DFT results

Within MACE-MPA-0 (machine-learned potential), Hg4BeSe2Te3 (No. 160) is found to have a conventional cell volume (hexagonal axes) of 951.8 Å³ and a number of atoms in the cell of 30.
Bi2Sb2Se3S3 (No. 8) was studied in SevenNet-l3i5+D3(BJ) (machine-learned potential), where its conventional cell volume equals 517.9 Å³ and its number of formula units Z equals 2.
Ca2Pb3Ga3 (No. 115) was studied in PET-MAD-S 1.6 (machine-learned potential), where its conventional cell volume (8 atoms) equals 202.4 Å³.
Within r2SCAN+rVV10, Cs2PbBr3F (Immm) is found to have a conventional cell volume of 524.3 Å³, a number of atoms in the cell of 14 and a volume per atom of 37.45 Å³.
Within DFT (PBEsol), Sr3CaGe2O8 (No. 38) (remark: doubtful: it relaxed to a cell whose proportions differ from the given one's by over 8%) is found to have a conventional cell volume of 353.4 Å³ and a number of formula units Z of 2.
NaCl-type CdS was studied in r2SCAN+rVV10, where its conventional cell volume equals 160.7 Å³ and its number of atoms in the cell equals 8.
Within PET-OMat-S (machine-learned potential), Ba2Zr2Pd3O8 (No. 139) is found to have a conventional cell volume of 476.5 Å³ and a number of formula units Z of 2.
Within r2SCAN meta-GGA, LaMnTi2O6 (No. 31) is found to have a conventional cell volume (20 atoms) of 228.0 Å³ and a volume per atom of 11.40 Å³.